Simulation summary

PmPr2Cs3S6 (C2/m), Mn on the Pm site by HSE06 (remark: 4f levels left out) → (3+/+) thermodynamic transition level above the valence band edge 0.45 eV, (3+/+) thermodynamic transition level below the conduction band edge 2.55 eV, (+/0) thermodynamic transition level above the valence band edge 0.66 eV, (+/0) thermodynamic transition level below the conduction band edge 2.34 eV, (0/-) thermodynamic transition level above the valence band edge 0.99 eV, (0/-) thermodynamic transition level below the conduction band edge 2.01 eV